DFT results

According to Boltzmann equation in r2SCAN, Er<sub>4</sub>HgPb<sub>4</sub>Te<sub>11</sub> (#12) (temperature: 300) has a mean phonon Γ/ω at 300 K (r2SCAN BTE) of 10.4 %.

According to r2SCAN+rVV10, Gd2Pt2Cu3Zn5 (R3m) has a net magnetization of 0.01 μ_B/atom.